Calculated properties

GGA-PBE gives B1 magnesium sulfide a unit cell volume (8 atoms) of 142.5 Å³. HSE gives GdAlWO₆ [Pna2₁, no. 33] a unit-cell volume of 402.8 Å³ and a number of atoms in the cell of 36. r²SCAN predicts that HfVGe₄ [C2/m, no. 12] has a unit cell volume of 195.2 Å³, a number of formula units Z of 2 and a volume per atom of 16.27 Å³. r²SCAN+rVV10 gives AlBSb₂ [P6̄m2, no. 187] a unit cell volume of 119.4 Å³, a number of atoms in the cell of 4 and a volume per atom of 29.85 Å³. PET-OMAD-S (machine-learned potential) gives In₄Sn₂SeS [I4̄, no. 82] a unit cell volume of 503.5 Å³ and a number of formula units Z of 2. r²SCAN gives Lu₃FeCo₂C₃ [P4̄m2, no. 115] a volume of the unit cell (Z = 2) of 259.9 Å³. GGA-PBEsol gives Rh₂CuAl₄ [I4/mmm, no. 139] a cell volume of 198.0 Å³ and a number of atoms in the cell of 14. PET-OMAD-S (machine-learned potential) predicts that MgCdTe₂ [I4̄2d, no. 122] has a unit cell volume of 540.3 Å³ and a number of formula units Z of 4. MACE-MPA-0 (machine-learned potential) predicts that Sr₂IrGe [Amm2, no. 38] has a unit cell volume (8 atoms) of 228.6 Å³. GGA-PBEsol gives Al₂PAs [P4̄m2, no. 115] a cell volume (4 atoms) of 86.62 Å³. GGA-PBE predicts that FePdB [Cm] has a cell volume V of 257.6 Å³ and a number of formula units Z of 8. r²SCAN+SOC predicts that LaPt₂Ga [R3̄m, no. 166] has a unit cell volume (hexagonal axes, 12 atoms) of 250.8 Å³. r²SCAN gives EuSi(PO₄)₂ [P3̄, no. 147] a unit cell volume (12 atoms) of 136.2 Å³. PBE0 predicts that MgCd₄S₅ [R3m, no. 160] has a cell volume (hexagonal axes, 30 atoms) of 746.0 Å³ and a volume per atom of 24.87 Å³. r²SCAN gives Co₄H [I4/mmm, no. 139] a unit cell volume of 90.50 Å³, a number of atoms in the cell of 10 and a volume per atom of 9.050 Å³. GGA-PBEsol gives CsRbNa₂SeS [C2, no. 5] (remark: doubtful: it relaxed to a cell whose proportions differ from the given one's by over 8%) a cell volume (24 atoms) of 719.2 Å³. r²SCAN+rVV10 predicts that sodium stannate [C2/m, no. 12] has a unit cell volume of 284.4 Å³, a number of atoms in the cell of 24 and a volume per atom of 11.85 Å³. GGA-PBEsol gives Zr2Si2TeSe [P4mm] a conventional cell volume of 117.2 Å³ and a number of atoms in the cell of 6. GGA-PBE gives wurtzite gallium nitride [P6₃mc, no. 186] a unit cell volume (4 atoms) of 47.06 Å³. GGA-PBEsol predicts that TaNb₄VN₆ [Amm2, no. 38] has a volume of the conventional unit cell of 242.8 Å³ and a number of formula units Z of 2. r²SCAN gives MnCo₂Al₄ [R3̄m, no. 166] a unit-cell volume (hexagonal axes, 21 atoms) of 277.8 Å³. r²SCAN gives Ag₇Au₈As [I4/mmm, no. 139] a unit cell volume of 559.7 Å³ and a number of formula units Z of 2. GGA-PBEsol gives CuGeP₂ [Pmm2, no. 25] a cell volume V of 73.73 Å³, a number of formula units Z of 1 and a volume per atom of 18.43 Å³. r²SCAN gives Pb₃Mg₂Se₂Te₃ [Immm, no. 71] a conventional cell volume (Z = 2) of 590.0 Å³.